DFT results

Within r2SCAN+rVV10, Mg2In5Bi5 [C2/m] is found to have a ρλ figure of merit along the worst transport axis of 48.0 ×10⁻¹⁶ Ω m².
Within r2SCAN, Ga₂Zn₆La [P4/mmm] is found to have a ρλ figure of merit along the worst transport axis of 16.2 ×10⁻¹⁶ Ω m².
Ru₂La₂B₂C [C2/m] was studied in r2SCAN, where its ρλ figure of merit along the worst transport axis equals 47.4 ×10⁻¹⁶ Ω m².
Within r2SCAN, Sn₃PdLa [Pmn2₁] is found to have a ρλ figure of merit along the worst transport axis of 65.3 ×10⁻¹⁶ Ω m².
ScBaTe₃ [Pnma] was studied in r2SCAN+rVV10, where its ρλ figure of merit along the worst transport axis equals 72.9 ×10⁻¹⁶ Ω m².
Ca3Pt3Zn [Cmcm] was studied in r2SCAN, where its ρλ figure of merit along the worst transport axis equals 25.6 ×10⁻¹⁶ Ω m².
Within r2SCAN, Zr₂Sc₄C₃S₃ [C2/c] is found to have a ρλ figure of merit along the worst transport axis of 371 ×10⁻¹⁶ Ω m².
Within r2SCAN, Ga₂La₂Ge [C2/m] is found to have a ρλ figure of merit along the worst transport axis of 30.3 ×10⁻¹⁶ Ω m².
Within r2SCAN, palladium [R-3m] is found to have a ρλ figure of merit along the worst transport axis of 8.60 ×10⁻¹⁶ Ω m² and a current spin polarisation P of 1 %.
Within r2SCAN, CaBe2Ge2-type Co₂UP₂ is found to have a ρλ figure of merit along the worst transport axis of 149 ×10⁻¹⁶ Ω m².
Rh₆WNb [P-6m2] was studied in r2SCAN, where its ρλ figure of merit along the worst transport axis equals 11.3 ×10⁻¹⁶ Ω m².
Pd8Se [I4/mmm] was studied in r2SCAN, where its ρλ figure of merit along the worst transport axis equals 10.6 ×10⁻¹⁶ Ω m².
NiCuSeS [R3m] was studied in r2SCAN, where its ρλ figure of merit along the worst transport axis equals 32.4 ×10⁻¹⁶ Ω m².
Within r2SCAN, BaCa3Pd [Cm] is found to have a ρλ figure of merit along the worst transport axis of 45.7 ×10⁻¹⁶ Ω m² and a current spin polarisation P of 1 %.
Within r2SCAN, Sc3MgIr4 [R-3m] is found to have a ρλ figure of merit along the worst transport axis of 11.4 ×10⁻¹⁶ Ω m².
Within r2SCAN, Ag₈Mg₃Sr₃ [Immm] is found to have a ρλ figure of merit along the worst transport axis of 21.4 ×10⁻¹⁶ Ω m².
Within r2SCAN, ZnIr₄Y₂Si₃ [P-4m2] is found to have a ρλ figure of merit along the worst transport axis of 17.6 ×10⁻¹⁶ Ω m².
MoVEu₂O₆ [P-1] was studied in r2SCAN+U, where its ρλ figure of merit along the worst transport axis equals 411 ×10⁻¹⁶ Ω m².
Within r2SCAN, Sr2CaSn5 [Cmcm] is found to have a ρλ figure of merit along the worst transport axis of 52.3 ×10⁻¹⁶ Ω m².
Within r2SCAN, CoTi₂Zr [Pnma] is found to have a ρλ figure of merit along the worst transport axis of 29.9 ×10⁻¹⁶ Ω m².
BaIrZnGa2 [P4/mmm] was studied in r2SCAN, where its ρλ figure of merit along the worst transport axis equals 23.9 ×10⁻¹⁶ Ω m².
Within r2SCAN, Y2Pd3AgSi4 [P-4m2] is found to have a ρλ figure of merit along the worst transport axis of 21.2 ×10⁻¹⁶ Ω m².
BaIn4Sn3 [P4/mmm] was studied in r2SCAN, where its ρλ figure of merit along the worst transport axis equals 101 ×10⁻¹⁶ Ω m².
GaPt₂Mg₆ [Immm] was studied in r2SCAN, where its ρλ figure of merit along the worst transport axis equals 20.9 ×10⁻¹⁶ Ω m².